Calculated properties

When PtBaSi [P6₃/mmc] is calculated with DFT-r2SCAN, the density is 7.83 g/cm³, the energy above competing phases is 180 meV/atom, the cohesive energy is 5.03 eV/atom and the states at Fermi level is 0.77 per eV per atom.

When ScIr4Al8 [I4/mmm] is calculated with DFT-PBE, the magnetic moment is 0.0 μB/atom.

We ran r²SCAN, for the best-conducting or the mean polarisation on Lu3Ni2B2N3 [I4/mmm] and found that its energy of the lowest plasmon for the best-conducting or the mean polarisation is 19.14 eV.

We ran DFT-r2SCAN on PbRh [P6₃/mmc] and found that its magnetic moment is 0.0 μB/atom.